| Compound | Space group | Theory | m_spin(U) [μ_B] |
|---|---|---|---|
| uranium monoxide (UO) | Fm3̄m, #225 | PBE | 1.50 |